Simulation summary

At the PET-OMat-S (machine-learned potential) level, RuCo2GeSi2 (P4mm) shows an elastic constant C44 of 46.33 GPa, a ν_VRH of 0.379, a longitudinal wave speed cL in a polycrystal of 5.456 km/s, a polycrystalline transverse sound velocity of 2.410 km/s and a Debye temperature derived from elastic moduli of 353.3 K.